Calculated properties

| Crystal | Symmetry | Functional | Cell volume V [Å³] | Number of formula units Z |
|---|---|---|---|---|
| C4H14Na2O9S4 | Pc, No. 7 | r2SCAN+rVV10 | 669.9 | 2 |